Calculated properties

According to r²SCAN, the Pd-Bi compound PdBi₂ (Pa3̄) has a unit cell volume (Z = 4) of 311.4 Å³ and a volume per atom of 25.95 Å³.
At the r²SCAN level, calcium magnesium copper arsenide (CaMgCu₂As₂) (P3̄m1) shows a unit cell volume (Z = 1) of 108.2 Å³.
According to r²SCAN, titanium silicide (Ti₃Si₂) (P4/mbm) has a unit cell volume of 151.3 Å³ and a number of atoms in the cell of 10.
According to PET-OMat-S (machine-learned potential), tungsten silicide (WSi₂) (P4/mmm) has a unit cell volume of 48.17 Å³, a number of atoms in the cell of 3 and a volume per atom of 16.06 Å³.
At the HSE12s level, L12 AgCu3 (Pm-3m) shows a unit cell volume (Z = 1) of 54.66 Å³.
According to GGA-PBEsol, manganese cobalt molybdenum germanide (Mn₃CoMoGe₃) (P6₃22) has a unit cell volume (Z = 2) of 220.8 Å³.
At the r2SCAN+rVV10 level, PtRhTe3 (P63mc) shows a unit cell volume of 228.4 Å³ and a number of atoms in the cell of 10.
At the GGA-PBEsol level, the Ta-W compound Ta₄W₅ (P3̄m1) shows a unit cell volume (9 atoms) of 147.8 Å³ and a volume per atom of 16.42 Å³.
According to r²SCAN, magnesium mercury zinc selenide (Mg₂HgZn₃Se₆) (P3m1) has a unit cell volume (Z = 1) of 299.7 Å³ and a volume per atom of 24.98 Å³.
According to GGA-PBEsol, 4H-Cu has a unit cell volume (4 atoms) of 45.25 Å³.
According to PET-MAD-S 1.6 (machine-learned potential), titanium tin selenide (TiSnSe₄) (Imma) has a unit cell volume (24 atoms) of 598.0 Å³ and a volume per atom of 24.91 Å³.
According to GGA-PBE, indium gallium aluminum oxide (In₂GaAlO₆) (P6̄m2) has a unit cell volume of 118.2 Å³ and a number of formula units Z of 1.
At the GGA-PBE level, Zn₆S₄SeTe (P3m1) shows a unit cell volume (12 atoms) of 266.3 Å³.
At the GGA-PBEsol level, tin germanide (SnGe₇) (P3m1) shows a unit cell volume (8 atoms) of 193.7 Å³.
According to r²SCAN, Rb3CuF7 (P4/mbm) has a unit cell volume (22 atoms) of 369.8 Å³ and a volume per atom of 16.81 Å³.
According to GGA-PBE, Al3PAsSb (Cm) has a unit cell volume of 294.5 Å³ and a number of formula units Z of 2.
At the r2SCAN+U level, La5Ti5O17 (Pnnm) shows a unit cell volume of 684.2 Å³ and a number of formula units Z of 2.
According to r²SCAN, cadmium vanadium oxide (CdV₂O₄) (Fddd) has a unit cell volume (Z = 8) of 656.9 Å³.
According to r2SCAN+SOC, the Ti-Rh-Al compound TiRhAl₄ (Cmmm) has a unit cell volume of 220.1 Å³ and a number of formula units Z of 2.
At the HSE level, the Mg-Cu-Ga compound Mg₃Cu₄Ga (I4/mmm) shows a unit cell volume (Z = 2) of 239.0 Å³.
At the r²SCAN level, Cr2Ga (I4/mmm) shows a unit cell volume of 81.42 Å³ and a number of formula units Z of 2.
At the HSE level, the Ta-Ir-Ni compound TaIrNi₂ (P4/mmm) shows a unit cell volume of 51.88 Å³ and a number of formula units Z of 1.
At the GGA-PBEsol level, nickel copper silicide (Ni₅CuSi₄) (P4/mmm) shows a unit cell volume of 109.2 Å³ and a number of atoms in the cell of 10.
At the GGA-PBE level, Au2In (P63/mmc) shows a unit cell volume of 118.1 Å³, a number of formula units Z of 2 and a volume per atom of 19.68 Å³.